Q: What does r2SCAN meta-GGA give for Fe2NbGe (space group Fm-3m)?
A: The average QTAIM charge of Fe is -0.22 e, the average QTAIM charge of Nb is 0.93 e and the average QTAIM charge of Ge is -0.48 e.